DFT results

r²SCAN+U gives ZnFeF4 (zinc iron fluoride) (space group No. 65) a S_vib(50 K) of 9.6 J/(mol K), a S_vib(100 K) of 39.0 J/(mol K), a S_vib(200 K) of 100.8 J/(mol K), a S_vib(298 K) of 148.8 J/(mol K), a S_vib(600 K) of 245.4 J/(mol K) and a S_vib(1000 K) of 320.4 J/(mol K).
r²SCAN+rVV10 gives InTa2Te4 (indium tantalum telluride) (space group No. 44) a ΔE_hull of 94 meV atom⁻¹, an energy of cohesion of 4.52 eV per atom, a density of states at the Fermi energy of 0.49 per eV per atom, a γ_band of 8.05 mJ/(mol K²), a D_calc of 7.96 g cm⁻³ and an energy of formation including the spin-orbit interaction of -0.323 eV per atom.